Within r2SCAN+rVV10, MgTaO2N (Cc) is found to have a unit cell volume (Z = 4) of 221.4 Å³.

Within PET-OMAD-S (machine-learned potential), Al4As3Sb (I-42m) is found to have a unit cell volume (16 atoms) of 389.4 Å³ and a volume per atom of 24.34 Å³.